Simulation summary

Crystal, Symmetry, Case, Theory, Remark, Result
SrAl2(P2O7)2, P-1, holes, r²SCAN with spin–orbit coupling, "The holes are so heavy that they may hop rather than move in bands, which the calculation assumes", Seebeck coefficient at 600 K (doping 1e+18 per cm³) 795 μV/K; Seebeck coefficient at 600 K (doping 1e+19 per cm³) 596 μV/K; Seebeck coefficient at 600 K (doping 1e+20 per cm³) 398 μV/K; Seebeck coefficient at 600 K (doping 1e+21 per cm³) 201 μV/K
LaSbO4 (lanthanum orthoantimonate), P2_1/c, Sb_i defect, r²SCAN with HSE06 band edges, further charges may be stable, emission width at 300 K (electron capture at charge +5) 0.65 eV
Nb4Te4SeS, Cm, 1 + 1 superlattice, GAM, doubtful: it includes the strain energy of another functional's geometry, formation energy -0.20 eV per atom
Ba2PdCmO6, Fm-3m, -, r²SCAN, -, states at the Fermi level 0.27 per eV per atom